First-principles data

BiI3Sr3 (Pm-3m); r2SCAN+rVV10; hull distance 0.0 meV per atom; crystal binding energy relative to isolated atoms 3.52 eV/atom; mass density 4.76 g cm⁻³; ΔE_f with SOC -1.675 eV/atom
As3RbSn3 (Pnma); r2SCAN+rVV10; hull distance 0.0 meV per atom; crystal binding energy relative to isolated atoms 3.25 eV/atom; mass density 5.28 g cm⁻³; ΔE_f with SOC -0.327 eV/atom